Task: estimate the r2SCAN result for Ag3AuS2 in R32.
Answer: maximum phonon wavenumber 354 cm^-1 and highest Γ-point LO phonon wavenumber 353 cm^-1

Q: What does r2SCAN give for MgSiAsP in Cc?
A: The maximum phonon wavenumber is 498 cm^-1, the highest Γ-point LO phonon wavenumber is 498 cm^-1, the phonon band center is 262 cm^-1, the Debye temperature from the mean phonon frequency is 502 K, the widest gap in the phonon density of states is 32 cm^-1 and the zero-point energy (ZPE) is 48.7 meV per atom.